{"compound": "Au₂Ga", "space_group": "P2₁/m, no. 11", "method": "r²SCAN", "states at the Fermi level [per eV per atom]": 0.31}
{"compound": "CaPd₆Y", "space_group": "P6̄m2, no. 187", "method": "r²SCAN", "states at the Fermi level [per eV per atom]": 0.45}
{"compound": "Al₃Ba₂Ge", "space_group": "Pmm2, no. 25", "method": "r²SCAN", "states at the Fermi level [per eV per atom]": 0.49}
{"compound": "ordered Mg₀.₇₅Zn₀.₂₅In₃", "space_group": "P4/mmm, no. 123", "method": "r²SCAN", "states at the Fermi level [per eV per atom]": 0.35}
{"compound": "Pd₆SnTi₃", "space_group": "P1̄, no. 2", "method": "r²SCAN", "states at the Fermi level [per eV per atom]": 0.57}
{"compound": "Ge₄InPd₃Sr₂", "space_group": "P4̄m2, no. 115", "method": "r²SCAN", "states at the Fermi level [per eV per atom]": 0.43}
{"compound": "Ti6TaIr5", "space_group": "Cmmm", "method": "r²SCAN", "states at the Fermi level [per eV per atom]": 0.47}
{"compound": "Cu₆PtZn₂", "space_group": "C2/m, no. 12", "method": "r²SCAN", "states at the Fermi level [per eV per atom]": 0.27}
{"compound": "Ni2TeSe", "space_group": "Amm2", "method": "r²SCAN", "states at the Fermi level [per eV per atom]": 0.52}
{"compound": "Ca8IrPt2", "space_group": "Cm", "method": "r²SCAN", "states at the Fermi level [per eV per atom]": 0.42}
{"compound": "Zr5Sn3S", "space_group": "P63/mcm", "method": "r²SCAN", "states at the Fermi level [per eV per atom]": 0.40}
{"compound": "La3YP4", "space_group": "P2/c", "method": "r2SCAN+rVV10", "states at the Fermi level [per eV per atom]": 0.028}
{"compound": "Lu6FeSb2", "space_group": "P-62m", "method": "r²SCAN", "states at the Fermi level [per eV per atom]": 0.56}
{"compound": "LaPtIn5", "space_group": "P4/mmm", "method": "r²SCAN", "states at the Fermi level [per eV per atom]": 0.40}
{"compound": "CaNi₂Sn₂", "space_group": "I4/mmm, no. 139", "method": "r²SCAN", "states at the Fermi level [per eV per atom]": 0.60}
{"compound": "BaInPt₂", "space_group": "P6₃/mmc, no. 194", "method": "r²SCAN", "states at the Fermi level [per eV per atom]": 0.37}
{"compound": "ScRuRhAl", "space_group": "F-43m", "method": "r²SCAN", "states at the Fermi level [per eV per atom]": 0.58}
{"compound": "C₂Hf₄Se", "space_group": "R3̄m, no. 166", "method": "r²SCAN", "states at the Fermi level [per eV per atom]": 0.28}
{"compound": "Sr2RhGe2", "space_group": "C2/m", "method": "r²SCAN", "states at the Fermi level [per eV per atom]": 0.40}
{"compound": "Ge₂IrLaMn", "space_group": "I4̄m2, no. 119", "method": "r²SCAN", "states at the Fermi level [per eV per atom]": 0.40}
{"compound": "PtRhSb₂", "space_group": "P3̄m1, no. 164", "method": "r²SCAN", "states at the Fermi level [per eV per atom]": 0.45}
{"compound": "LaSc2Ir2", "space_group": "I4/mmm", "method": "r²SCAN", "states at the Fermi level [per eV per atom]": 0.59}
{"compound": "TaNi7As2", "space_group": "I4/mmm", "method": "r²SCAN", "states at the Fermi level [per eV per atom]": 0.54}
{"compound": "Ca₂MgPd₂", "space_group": "C2/c, no. 15", "method": "r²SCAN", "states at the Fermi level [per eV per atom]": 0.43}
{"compound": "RhTaV₂", "space_group": "P4₂/mmc, no. 131", "method": "r²SCAN", "states at the Fermi level [per eV per atom]": 0.57}
{"compound": "CoY₂Zn₃", "space_group": "Cm, no. 8", "method": "r²SCAN", "states at the Fermi level [per eV per atom]": 0.60}
{"compound": "LaS₆Sc₄", "space_group": "Cmcm, no. 63", "method": "r²SCAN", "states at the Fermi level [per eV per atom]": 0.36}
{"compound": "Ga₉Pt₄Y₁₁", "space_group": "Cmmm, no. 65", "method": "r²SCAN", "states at the Fermi level [per eV per atom]": 0.48}
{"compound": "GaPt₂TiZn₂", "space_group": "Pmc2₁, no. 26", "method": "r²SCAN", "states at the Fermi level [per eV per atom]": 0.30}
{"compound": "CrSnTe3", "space_group": "P21/m", "method": "r2SCAN+rVV10", "states at the Fermi level [per eV per atom]": 0.37}
{"compound": "V10Si6N", "space_group": "P-31m", "method": "r²SCAN", "states at the Fermi level [per eV per atom]": 0.67}
{"compound": "Cu₄GePd", "space_group": "C2/m, no. 12", "method": "r²SCAN", "states at the Fermi level [per eV per atom]": 0.34}